First-principles data

At the r2SCAN+U level, Co₂TeO₆ [P4₂/mnm] (remark: without LO-TO splitting) shows a highest zone-center phonon of 811 cm⁻¹.
According to r2SCAN with hybrid band edges, amorphous Hf0.8Mg0.2O1.1N0.47 on GaN (remark: a learned potential made the glass) has a hole barrier of 0.04 eV.
According to r2SCAN with HSE06 band edges, nitrogen substituting for oxygen in Sr₂Ca(BO₃)₂ [R-3m] (defect formation energy minimized over growth conditions) (remark: The perfect crystal gains by a distortion that a defect or a carrier set off in another calculation, so it is probably unstable at 0 K, and these numbers are for the undistorted form) has a formation energy with Fermi level at valence band top (charge +1) of 1.88 eV, a formation energy with Fermi level at valence band top (charge 0) of 2.22 eV and a formation energy with Fermi level at valence band top (charge -1) of 4.67 eV.
At the r2SCAN+rVV10 level, Cu₂GeTe₃(101) [Imm2] on GdVO₄(100) [I4₁/amd] shows a shortest distance across of 1.98 Å and an interface dipole of -0.101 eV.
According to r2SCAN+U, a neutral vacancy on the oxygen sublattice in calcite-type chromium borate (O-rich conditions) has a formation energy of 6.60 eV.
When KB5O6(OH)4·2H2O (Aea2) is measured, the refractive index is 1.436 (santite, at 589 nm, single value given for orthorhombic crystal). At the DFT-HSE06 level, KB₅O₆(OH)₄·2H₂O [Aea2] shows an electronic permittivity of 2.11, a refractive index of 1.45, a birefringence of 0.061, a reflectance below the gap of 0.034 and an electronic polarisability of 17.2 Å³ per formula unit.
At the DFT-r2SCAN level, ordered Mg₀.₂₅Zn₀.₇₅Al₃ [P4/mmm] shows a volume of 16.1 Å³ per atom.
According to DFT-r2SCAN, La₄IrO₇(20-1) surface [C2/m] (O-terminated, with La beneath) has an outer atoms move out from slab middle (O) of -0.10 Å.